{"formula": "In4SnSe8 (indium tin selenide)", "sg": "R3m, No. 160", "xc": "r2SCAN-L", "calculated band-gap energy [eV]": 0.0}
{"formula": "Na3AgU2Se6 (sodium silver uranium selenide)", "sg": "C2/m, No. 12", "xc": "r2SCAN+rVV10", "magnetisation μ0M [T]": 0.15, "degree of spin polarisation at the Fermi energy [%]": 100}